First-principles data

Within PET-OMat-S (machine-learned potential), TiSb in P213 is found to have a volume of the conventional unit cell of 158.8 Å³, a number of formula units Z of 4 and a volume per atom of 19.85 Å³.

HfPtS3Se in Pm was studied in rVV10, where its volume of the conventional unit cell (6 atoms) equals 131.1 Å³.

Within r2SCAN+D3(BJ), AlB3N4 in Imm2 is found to have a volume of the conventional unit cell (Z = 2) of 158.2 Å³.

Ba3Bi2O8 in R-3m was studied in HSE, where its volume of the conventional unit cell (hexagonal axes, Z = 3) equals 727.7 Å³ and its volume per atom equals 18.66 Å³.

gadolinium orthovanadate in I4_1/amd was studied in r²SCAN, where its volume of the conventional unit cell (24 atoms) equals 330.7 Å³ and its volume per atom equals 13.78 Å³.

AgB3O5 in P2_12_12 was studied in HSE, where its volume of the conventional unit cell (18 atoms) equals 182.5 Å³.

Within SevenNet-0 (machine-learned potential), Zr4Zn2O in P-1 is found to have a volume of the conventional unit cell (Z = 1) of 121.6 Å³.

CeSi2 in P6/mmm was studied in r²SCAN, where its volume of the conventional unit cell equals 59.01 Å³, its number of atoms in the cell equals 3 and its volume per atom equals 19.67 Å³.

Within HSE, Ba2LaSbO6 in R-3 is found to have a volume of the conventional unit cell (hexagonal axes, 30 atoms) of 481.2 Å³.

scandium monosilicate in I4_1/amd was studied in r²SCAN, where its volume of the conventional unit cell (Z = 4) equals 396.7 Å³.

V4SnO2Se in P-6m2 was studied in LDA+U, where its volume of the conventional unit cell (8 atoms) equals 102.4 Å³ and its volume per atom equals 12.80 Å³.

Within rSCAN, ScCuSTe in Pmm2 is found to have a volume of the conventional unit cell (4 atoms) of 86.62 Å³.

AuCu3-type YIn3 was studied in PET-MAD-S 1.6 (machine-learned potential), where its volume of the conventional unit cell equals 98.15 Å³ and its number of formula units Z equals 1.

Within r2SCAN+rVV10, thallic sulfide in Cmc2_1 is found to have a volume of the conventional unit cell (20 atoms) of 520.4 Å³.

Mn4Ta2O9 in P-3c1 was studied in r2SCAN+U, where its volume of the conventional unit cell (Z = 2) equals 352.2 Å³.

LaMo6Se4S4 in P1 was studied in r²SCAN, where its volume of the conventional unit cell equals 301.5 Å³ and its number of formula units Z equals 1.

Within GGA-PBEsol, Ti2Co in I4/mmm is found to have a volume of the conventional unit cell (Z = 2) of 82.44 Å³.

C49H26 in P1 was studied in r2SCAN+rVV10, where its volume of the conventional unit cell equals 741.8 Å³ and its number of atoms in the cell equals 75.

SrNiPdGa in R3m was studied in r²SCAN, where its volume of the conventional unit cell (hexagonal axes, 12 atoms) equals 250.0 Å³.

Within GGA-PBE, WMoAl10 in P312 is found to have a volume of the conventional unit cell of 185.7 Å³, a number of formula units Z of 1 and a volume per atom of 15.47 Å³.

Within BEEF-vdW, hexagonal WC in P-6m2 is found to have a volume of the conventional unit cell of 21.10 Å³ and a number of atoms in the cell of 2.

Within r²SCAN, RhPt2As4P2 in Pbca is found to have a volume of the conventional unit cell (Z = 4) of 617.0 Å³.

Hg4S2SeTe in Cm was studied in Stillinger-Weber (force field), where its volume of the conventional unit cell equals 444.8 Å³ and its number of atoms in the cell equals 16.

Within rev-vdW-DF2, NbTe3 in Cmcm is found to have a volume of the conventional unit cell of 422.9 Å³ and a number of formula units Z of 4.